DFT results

Crystal; Space group; Method; Zero-frequency electronic refractive index; Clamped-ion dielectric permittivity ε(∞); Refractive index at a wavelength of 589 nm; Long-wavelength refractive-index anisotropy; Birefringence at 589 nm; Direct absorption edge (α = 1 μm⁻¹) [eV]
monoclinic Ba5Co4MnO14; P21; r²SCAN+U shifted to the HSE06 gap; 2.30; 5.31; 2.54; 0.109; 0.197; 1.90